{"formula": "Mg4Te3S", "sg": "Pmm2", "xc": "r2SCAN+rVV10", "volume of the unit cell [Å³]": 242.2, "number of formula units Z": 1}
{"formula": "cesium silver iron chloride double perovskite", "xc": "r2SCAN+U", "unit cell volume [Å³]": 1091, "number of atoms in the cell": 40}